Computed values

W6MoCr (space group Cmmm) by r2SCAN meta-GGA -> shear modulus 150 GPa, Young's modulus 386 GPa, Poisson ratio 0.28, density 16.9 g/cm³, hydrostatic bulk modulus 299 GPa, universal anisotropy index 0.05
Pt(111)/GaF3(0001) by r²SCAN+rVV10 with HSE06 band edges (remark: this method failed a lab check: a barrier's change between two metals on one substrate) -> electron barrier 3.02 eV, hole barrier 4.74 eV